Computed values

Crystal & Space group & Method & Remark & Magnetic moment [μB per formula unit] \\
\hline
SnAs4Te4 & P-3m1 & r²SCAN+rVV10 & - & 0.00 \\
Ba$_{3}$Fe$_{2}$O$_{7}$ & I4/mmm & r²SCAN+U & the magnetic order is undecided & 8.00 \\
LiAs3O8 & P21/c & r²SCAN+rVV10 & - & 0.00 \\
CoAgCu$_{2}$ & P2 & PW91 & another spin order may be lower & 1.41 \\
Cs$_{3}$TlW$_{2}$S$_{8}$ & Pc & r²SCAN+rVV10 & - & 0.00 \\
Nb$_{4}$FeSi & P4/mcc & DFT (PBE) & - & 0.00 \\
Mo$_{2}$Fe$_{2}$GeSi & Pmc2$_{1}$ & r2SCAN meta-GGA & - & 0.00 \\
Br2Cl4K2U & C2/m, monoclinic & r²SCAN+U & - & 2.00 \\
W$_{3}$Re$_{2}$O$_{16}$ & C2 & r²SCAN+U+rVV10 & - & 0.00 \\
Hf2ZrMoO8 & Amm2 & PBEsol+U & another spin order may be lower & 2.00 \\
Mg$_{9}$Ni$_{16}$O$_{32}$ & R3 & r²SCAN+U & - & 6.00 \\
NaTlF$_{4}$ & P4/mmm & r²SCAN+rVV10 & - & 0.00 \\
Mn$_{2}$Bi$_{2}$Pb$_{4}$O$_{13}$ & Imm2 & PBE+U & another spin order may be lower & 6.01 \\
CsUAuSe3 & Cmcm & HSE06 hybrid DFT & - & 2.00 \\
Re$_{2}$C & P6$_{3}$mc & r2SCAN meta-GGA & - & 0.00 \\
Ti$_{3}$WAu$_{2}$ & P4/mmm & PBEsol+SOC & doubtful; another spin order may be lower & 0.92 \\
Zr$_{2}$SnC MAX phase & - & r²SCAN+rVV10 & - & 0.00 \\
Na$_{9}$Sm$_{6}$NbO$_{16}$ & P2/m & r2SCAN meta-GGA & 4f moments left out & 0.00 \\
YAgTe$_{2}$ & R-3m & r²SCAN+rVV10 & - & 0.00 \\
NiPtSi & P-62m & r2SCAN meta-GGA & - & 0.00 \\
NaAlO$_{2}$ & I-42d & r2SCAN meta-GGA & - & 0.00 \\
FeNi$_{3}$Ag & Cmcm & r2SCAN meta-GGA & another spin order may be lower & 4.98 \\
CaZr(BO$_{3}$)$_{2}$ & R-3c & r2SCAN meta-GGA & - & 0.00 \\
V$_{6}$MoFe$_{5}$ & Immm & r2SCAN meta-GGA & - & 3.56 \\